Computed values

Formula & Space group & Case & Theory & Remark & Result \\
\hline
HP2-SiS$_{2}$ & - & interstitial H atom & HSE06 & - & (+1/-1) transition level above the valence band 2.35 eV; (+1/-1) transition level below the conduction band 1.51 eV \\
chalcopyrite GaAlAs$_{2}$ & - & As self-interstitial & r²SCAN with HSE06 band edges & - & (+1/0) donor level above the valence band 0.79 eV; (+1/0) donor level below the conduction band 1.29 eV; (0/-1) acceptor level above the valence band 0.86 eV; (0/-1) acceptor level below the conduction band 1.21 eV \\
low quartz (SiO$_{2}$) & - & B on the Si site & r²SCAN with HSE06 band edges & further charges may be stable & (0/-1) acceptor level above the valence band 2.92 eV; (0/-1) acceptor level below the conduction band 4.86 eV \\
anti-CdCl2-type Cs$_{2}$O & - & Ba on the Cs site & r²SCAN+rVV10 with HSE06 band edges & further charges may be stable & (+1/0) donor level above the valence band 2.06 eV \\
SrSn$_{2}$Cl$_{6}$·5H$_{2}$O & C2/c & N on the O site, at (0.18, 0.07, 0.32), Wyckoff 8f & HSE06 & - & (+1/-1) transition level above the valence band 1.72 eV; (+1/-1) transition level below the conduction band 3.11 eV \\
AgZn2AlSe4 & I-42m & Zn vacancy & HSE06 & further charges may be stable & (-1/-2) double acceptor level above the valence band 0.81 eV; (-1/-2) double acceptor level below the conduction band 1.40 eV \\
YAG (Y3Al5O12) & Ia-3d & Ti on Al's site, site 16a at 0 0 0 & DD-RSH-CAM & - & (+1/0) donor level above the valence band 4.87 eV; (+1/0) donor level below the conduction band 3.28 eV; (0/-1) acceptor level above the valence band 7.07 eV \\
K2NiF4-type Ca$_{2}$SiO$_{4}$ & - & O self-interstitial & HSE06 & - & (+1/0) donor level above the valence band 0.29 eV; (+1/0) donor level below the conduction band 5.84 eV; (0/-2) transition level above the valence band 3.23 eV; (0/-2) transition level below the conduction band 2.90 eV \\
CaGeO$_{3}$ perovskite & Pnma & interstitial H atom & r²SCAN with HSE06 band edges & - & (+1/0) donor level above the valence band 3.86 eV; (+1/0) donor level below the conduction band 0.02 eV \\
YB$_{3}$O$_{6}$ & Ibam & interstitial H atom & DD-RSH-CAM & further charges may be stable & (+1/-1) transition level above the valence band 5.25 eV; (+1/-1) transition level below the conduction band 3.88 eV \\
La$_{2}$SiO$_{5}$ & C2/c & N on the O site, at (0.12, 0.22, 0.31), Wyckoff 8f & r²SCAN with HSE06 band edges & - & (+1/0) donor level above the valence band 1.29 eV; (+1/0) donor level below the conduction band 4.99 eV; (0/-1) acceptor level above the valence band 2.21 eV; (0/-1) acceptor level below the conduction band 4.07 eV \\
hexagonal GaN & - & O on the N site paired with C on the N site & HSE06 & - & (+1/0) donor level above the valence band 0.38 eV; (+1/0) donor level below the conduction band 2.81 eV \\
diamond cubic Si & Fd-3m & interstitial As atom & r²SCAN with HSE06 band edges & - & (+1/0) donor level above the valence band 0.47 eV; (+1/0) donor level below the conduction band 0.67 eV; (0/-1) acceptor level above the valence band 0.89 eV; (0/-1) acceptor level below the conduction band 0.26 eV \\
TeOF2 & P21 & O vacancy, site 2a at 0.2 0.54 0.94 & HSE06 & - & (+2/0) transition level above the valence band 3.08 eV; (+2/0) transition level below the conduction band 2.61 eV \\
rhombohedral Zn$_4$KP$_3$ & R$\bar{3}$m & Al$_{Zn}$ center, direct coordinates 0 0 0.41, Wyckoff symbol 6c & DD-RSH-CAM & further charges may be stable & (+1/0) donor level above the valence band 1.41 eV; (+1/0) donor level below the conduction band 0.00 eV \\
SnB2O3F2 & P31m & F on O's site & DD-RSH-CAM & further charges may be stable & (+1/-1) transition level above the valence band 5.39 eV; (+1/-1) transition level below the conduction band 1.78 eV \\
La$_{3}$AgSiSe$_{7}$ & P6$_{3}$ & Se vacancy, crystallographic site 6c, frac. coords. [0.11, 0.59, 0.72] & r²SCAN with HSE06 band edges & further charges may be stable & (+2/0) transition level above the valence band 1.11 eV; (+2/0) transition level below the conduction band 1.25 eV \\
K$_{2}$Pb(OH)$_{6}$ & R-3 & Sb on the Pb site & DD-RSH-CAM & - & (+1/-1) transition level above the valence band 4.81 eV; (+1/-1) transition level below the conduction band 1.17 eV \\
PrOBr & P4/nmm & N on O's site & r²SCAN+rVV10 with HSE06 band edges & 4f levels left out & (+2/0) transition level above the valence band 1.44 eV; (+2/0) transition level below the conduction band 4.09 eV; (0/-1) acceptor level above the valence band 1.89 eV; (0/-1) acceptor level below the conduction band 3.64 eV \\
a-Si$_{42.86}$N$_{57.14}$ (at.%) & - & interstitial Ca atom, mean of the individual site values & HSE06 & this method failed its lab check in oxides; a learned potential made the glass; the carrier often lies away from the defect & (+2/+1) double donor level above the valence band 2.34 eV; (+2/+1) double donor level below the conduction band 1.87 eV; (+1/0) donor level above the valence band 2.22 eV; (+1/0) donor level below the conduction band 1.99 eV; (+2/0) transition level above the valence band 2.28 eV; (+2/0) transition level below the conduction band 1.93 eV \\
BaS2O7 & P-1 & Ba vacancy & HSE06 & further charges may be stable; From another starting structure this defect rearranged the whole cell, so a lower form exists, its energies are upper limits, and its levels may be wrong & (-1/-2) double acceptor level above the valence band 1.60 eV; (-1/-2) double acceptor level below the conduction band 5.42 eV \\
cubic Y2O3 & Ia-3 & P on O's site & HSE06 & further charges may be stable & (+1/-1) transition level above the valence band 3.48 eV; (+1/-1) transition level below the conduction band 2.18 eV \\
YBiO$_{3}$ & R3c & O vacancy & HSE06 & further charges may be stable & (+2/0) transition level above the valence band 2.44 eV; (+2/0) transition level below the conduction band 1.87 eV \\
wurtzite ZnO & P6$_{3}$mc & N on the O site paired with Li on the Zn site & PBE0 & the host may rearrange around Li_Zn–N_O(+2) & (+2/-1) transition level above the valence band 1.52 eV \\
CuGa$_{2}$AsS$_{2}$ & I-4m2 & O on the As site & r²SCAN with HSE06 band edges & - & (+1/-1) transition level above the valence band 0.51 eV; (+1/-1) transition level below the conduction band 0.66 eV \\
C$_{14}$H$_{10}$Br$_{2}$Cu$_{2}$N$_{4}$ & C2/c & O on the N site, at (0.07, 0.27, 0.09), Wyckoff 8f & HSE06 & further charges may be stable & (0/-1) acceptor level above the valence band 1.66 eV; (0/-1) acceptor level below the conduction band 0.05 eV \\
a-Hf$_{18.18}$Si$_{18.18}$N$_{18.18}$O$_{45.45}$ (at.%) & - & Ge on the Si site, mean of the individual site values & HSE06 & this method failed its lab check in oxides; a learned potential made the glass; the carrier often lies away from the defect & (+1/0) donor level above the valence band 0.58 eV; (+1/0) donor level below the conduction band 3.80 eV \\
Hf$_{3}$ZrO$_{8}$ & I-42m & Co on the Hf site, crystallographic site 4d, (x, y, z) = (0, 0.5, 0.25) & HSE06 & further charges may be stable & (+3/+2) triple donor level above the valence band 1.23 eV; (+3/+2) triple donor level below the conduction band 4.94 eV; (+2/-1) transition level above the valence band 1.32 eV; (+2/-1) transition level below the conduction band 4.85 eV; (-1/-2) double acceptor level above the valence band 1.96 eV; (-1/-2) double acceptor level below the conduction band 4.22 eV \\
PNF$_{2}$ & Cmc2$_{1}$ & interstitial Cu atom & r²SCAN+rVV10 with HSE06 band edges & - & (+1/-1) transition level above the valence band 3.78 eV; (+1/-1) transition level below the conduction band 3.88 eV \\
Ga$_{2}$SiSe & I-42d & Si on the Ga site & HSE06 & - & (+1/0) donor level above the valence band 1.62 eV; (+1/0) donor level below the conduction band 0.13 eV; (0/-1) acceptor level above the valence band 1.73 eV; (0/-1) acceptor level below the conduction band 0.03 eV \\
columbite-type MgV$_{2}$O$_{6}$ & - & Al on the Mg site & HSE06 & further charges may be stable & (+1/0) donor level above the valence band 2.42 eV; (+1/0) donor level below the conduction band 1.14 eV \\
AgIn5S8 & F-43m & Sn on In's site, site 16e at 0.63 0.63 0.63 & DD-RSH-CAM & - & (+1/0) donor level above the valence band 1.27 eV; (+1/0) donor level below the conduction band 0.01 eV \\